Calculated properties

Q: What does MACE-MPA-0 (machine-learned potential) give for Al$_2$GaIr$_3$Rh$_3$Sc$_3$ (Imm2)?
A: The unit cell volume (24 atoms) is 364.6 Å³.

Task: estimate the PBEsol result for N$_2$NaNb (R$\bar{3}$m).
Answer: unit cell volume (hexagonal axes, Z = 3) 141.2 Å³

Q: What does r2SCAN+D3(BJ) give for C$_{10}$H$_8$BCl$_2$N$_2$ (P$\bar{1}$)?
A: The unit cell volume is 499.6 Å³, the number of formula units Z is 2 and the volume per atom is 10.86 Å³.

Q: What does r²SCAN give for As$_4$CuMn$_4$Ni$_3$ (P$\bar{4}$3m)?
A: The unit cell volume (12 atoms) is 181.2 Å³ and the volume per atom is 15.10 Å³.

Task: estimate the PBEsol result for CoNiCdGe (P4mm).
Answer: unit cell volume (4 atoms) 52.75 Å³

Task: estimate the r²SCAN result for C$_4$HfTa$_3$ (R$\bar{3}$m).
Answer: unit cell volume (hexagonal axes, Z = 3) 273.8 Å³

Q: What does r²SCAN give for Pt$_3$V (Pm$\bar{3}$m)?
A: The unit cell volume is 59.23 Å³ and the number of formula units Z is 1.

Task: estimate the PET-MAD-S 1.6 (machine-learned potential) result for BeHg$_3$S$_4$ (P$\bar{4}$3m).
Answer: unit cell volume 180.4 Å³, number of formula units Z 1 and volume per atom 22.54 Å³

Task: estimate the PET-OMat-S (machine-learned potential) result for AlCo$_2$La (R$\bar{3}$m).
Answer: unit cell volume (hexagonal axes, Z = 3) 225.7 Å³

Task: estimate the r²SCAN result for In$_2$NbO$_5$ (Pc).
Answer: unit cell volume (Z = 8) 905.0 Å³ and volume per atom 14.14 Å³

Q: What does r²SCAN give for Mn$_3$PtRh$_2$ (P$\bar{3}$m1)?
A: The unit cell volume is 172.1 Å³ and the number of formula units Z is 2.

Task: estimate the r²SCAN result for BiLiRh$_2$ (Fm$\bar{3}$m).
Answer: unit cell volume (Z = 4) 249.0 Å³